When BaTa3Zn5 (space group P-3m1) is calculated with r2SCAN meta-GGA, the unit cell volume (72 atoms) is 1529 Å³ and the volume per atom is 21.24 Å³.
When Y<sub>3</sub>CuAg<sub>2</sub> (space group No. 123) is calculated with r2SCAN meta-GGA, the unit cell volume (6 atoms) is 136.8 Å³ and the volume per atom is 22.79 Å³.
We ran r2SCAN meta-GGA on La2ThAl4 (space group Immm) and found that its unit cell volume (Z = 2) is 378.7 Å³ and its volume per atom is 27.05 Å³.
When UNbO4(OH)2 (space group Cm) is calculated with r2SCAN+rVV10, the unit cell volume (Z = 2) is 252.6 Å³.
When Zr<sub>3</sub>SnO (space group No. 63) is calculated with r2SCAN meta-GGA, the unit cell volume (Z = 4) is 364.6 Å³.
When η-Cu<sub>2</sub>In (space group No. 194) is calculated with GGA-PBEsol, the unit cell volume (6 atoms) is 88.02 Å³.
We ran DFT-LDA on hexagonal sodium antimonide (space group No. 194) and found that its unit cell volume is 218.0 Å³, its number of atoms in the cell is 8 and its volume per atom is 27.25 Å³.
When Ti2Ta2Pt4Al3Cu5 (space group Fmm2) is calculated with GGA-PBEsol, the unit cell volume is 914.7 Å³ and the number of formula units Z is 4.
We ran rigid-ion Morse (force field) on TiZrO<sub>4</sub> (space group No. 88) and found that its unit cell volume is 263.0 Å³, its number of formula units Z is 4 and its volume per atom is 10.96 Å³.
When Ba<sub>2</sub>NiGa<sub>7</sub> (space group No. 115) is calculated with r2SCAN meta-GGA, the unit cell volume is 215.2 Å³, the number of atoms in the cell is 10 and the volume per atom is 21.52 Å³.
When SrAg<sub>2</sub>Zn (space group No. 166) is calculated with rev-vdW-DF2, the unit cell volume (hexagonal axes) is 287.2 Å³ and the number of atoms in the cell is 12.
We ran HSEsol on C15 PuRh<sub>2</sub> and found that its unit cell volume (Z = 8) is 406.6 Å³ and its volume per atom is 16.94 Å³.